Computed values

Zr4PtCd (space group P4/mmm) / DFT-PBEsol / unit cell volume (Z = 1) 123.4 Å³
orthorhombic Al2InNP2 (space group Imm2) / DFT-r2SCAN / unit cell volume (12 atoms) 219.5 Å³ / volume per atom 18.29 Å³
rhombohedral NbKO3 / HSEsol / unit cell volume (hexagonal axes, Z = 3) 188.7 Å³ / volume per atom 12.58 Å³
trigonal Rb3NaSc2Cl9 (rubidium sodium scandium chloride) (space group P-3m1) / r²SCAN+rVV10 / unit cell volume (15 atoms) 403.6 Å³ / volume per atom 26.91 Å³
tetragonal Sc4PdPt3 intermetallic (space group P4/mmm) / DFT-r2SCAN / unit cell volume 141.8 Å³ / number of formula units Z 1
rhombohedral InCdAsS (space group R3m) / DFT-r2SCAN / unit cell volume (hexagonal axes, 12 atoms) 324.1 Å³
rhombohedral Sc4Pd2Al intermetallic (space group R-3m) / PET-OMat-S (machine-learned potential) / unit cell volume (hexagonal axes) 427.6 Å³ / number of atoms in the cell 21 / volume per atom 20.36 Å³
Sr3Zn6Al3PbGe2 (space group Fmm2) / DFT-PBEsol / unit cell volume 1254 Å³ / number of atoms in the cell 60 / volume per atom 20.90 Å³
orthorhombic BeAlF5 (beryllium aluminum fluoride) (space group Cmc21) / r²SCAN+rVV10 / unit cell volume 334.6 Å³ / number of formula units Z 4
orthorhombic Ti2Hf4Si3Ge (space group Amm2) / DFT-r2SCAN / unit cell volume 346.1 Å³ / number of formula units Z 2 / volume per atom 17.30 Å³
rhombohedral YAlO3 (yttrium aluminum oxide) (space group R32) / DFT-PBE / unit cell volume (hexagonal axes) 349.8 Å³ / number of formula units Z 6
trigonal Ag2BiGaO4 (silver bismuth gallium oxide) (space group P-3m1) / DFT-HSE06 / unit cell volume 119.1 Å³ / number of formula units Z 1
Zn2P2S6 (space group C2/m) / DFT-r2SCAN / unit cell volume (20 atoms) 415.6 Å³
orthorhombic CaN6 (calcium nitride) (space group Fddd) / DFT-r2SCAN / unit cell volume 737.9 Å³ / number of formula units Z 8 / volume per atom 13.18 Å³
tetragonal NiGa4Al intermetallic (space group I4/mcm) / DFT-r2SCAN / unit cell volume (24 atoms) 373.0 Å³ / volume per atom 15.54 Å³
tetragonal MnBF5 (space group I-4) / r²SCAN+U / unit cell volume 168.8 Å³ / number of atoms in the cell 14
KBrCl2 (space group R-3m) / PET-MAD-S 1.6 (machine-learned potential) / unit cell volume (hexagonal axes) 481.9 Å³ / number of atoms in the cell 12 / volume per atom 40.16 Å³
rhombohedral Ti2Si3C3Sn2 (space group R3m) / PET-OMat-S (machine-learned potential) / unit cell volume (hexagonal axes) 471.6 Å³ / number of formula units Z 3 / volume per atom 15.72 Å³
trigonal Mg4S2SeTe (space group P3m1) / PET-MAD-S 1.6 (machine-learned potential) / unit cell volume 208.5 Å³ / number of formula units Z 1
orthorhombic Ba5SrO10C2 (space group Pmc21) / DFT-r2SCAN / unit cell volume 563.8 Å³ / number of formula units Z 2
monoclinic K2Np2VS6 (potassium neptunium vanadium sulfide) (space group C2/m) / r²SCAN+rVV10 / unit cell volume 575.7 Å³ / number of formula units Z 2
orthorhombic La2Rh intermetallic (space group Cmcm) / DFT-r2SCAN / unit cell volume 350.5 Å³ / number of atoms in the cell 12
Cs3Nd(PO4)2 (space group P21/m) / DFT-r2SCAN / unit cell volume (28 atoms) 479.6 Å³ / volume per atom 17.13 Å³
tetragonal CrHg3 intermetallic (space group I4/mmm) / DFT-HSE06 (remark: not the ground state) / unit cell volume 173.1 Å³ / number of formula units Z 2 / volume per atom 21.64 Å³
orthorhombic MgCu2O4 (magnesium copper oxide) (space group Pmna) / DFT-r2SCAN / unit cell volume (14 atoms) 145.3 Å³
monoclinic CoPtSi2 (cobalt platinum silicide) (space group P21) / DFT-PBE / unit cell volume 102.7 Å³ / number of formula units Z 2
orthorhombic Cu6SbAsSe8 (space group Amm2) / DFT-r2SCAN / unit cell volume (Z = 2) 714.2 Å³ / volume per atom 22.32 Å³
monoclinic BaSr2BiO6 (barium strontium bismuth oxide) (space group P21/c) / DFT-r2SCAN / unit cell volume 341.6 Å³ / number of atoms in the cell 20 / volume per atom 17.08 Å³
S2Br2 (space group Aea2) / r²SCAN+rVV10 / unit cell volume (Z = 4) 456.8 Å³
orthorhombic Ge4Sn (space group Imm2) / PET-MAD-S 1.6 (machine-learned potential) / unit cell volume 507.0 Å³ / number of formula units Z 4 / volume per atom 25.35 Å³
RbLiZnSe2 (space group I-4m2) / HSEsol / unit cell volume 236.2 Å³ / number of atoms in the cell 10
tetragonal SrPtAl6 intermetallic (space group P4/mmm) / DFT-PBEsol / unit cell volume (8 atoms) 158.2 Å³ / volume per atom 19.77 Å³